Computed values

- Ca6 Hf1 S6 Se2 (Fm-3m, #225): PBEsol V/N 24.2 Å^3/atom
- Ba-Zn-Sn compound Ba2ZnSn (Fm-3m, #225): r2SCAN bandgap calculated with spin–orbit coupling (SOC) 0.00 eV
- C1 Ca2 Ge2 Os2 (C2/m, #12), [010]–[001] shear strain: +3.6%: r2SCAN calculated band gap 0.00 eV
- YInSe3 (R3m), I substituting for Se (next to 1 In), 1 in 21: LDA calculated gap between the highest occupied and lowest unoccupied levels 0.000 eV
- La-Mg-Ni compound LaMgNi (Pmma, #51): r2SCAN average La Bader charge 1.08 e, average Mg Bader charge 1.00 e, average Ni Bader charge -2.08 e
- Zr-Cu-Al compound Zr2CuAl (Amm2, #38): r2SCAN V_zz at the Cu nucleus 5.85 ×10²¹ V/m², η of the EFG at Cu 0.16, size of the Cu NMR quadrupolar coupling C_Q 31.1 MHz, highest pure quadrupole resonance frequency of copper 15.6 MHz, V_zz at the Al nucleus 2.83 ×10²¹ V/m², η of the EFG at Al 0.06
- Y2GeO5 (Cmc21), on the lattice of Bi2GeO5: LC-ωPBE calculated band gap 9.68 eV
- C1 N2 Zn1 (R-3m, #166): HSE06+BSE binding energy of the lowest zero-momentum exciton 0.451 eV, refractive index at 589 nm including excitonic effects 2.225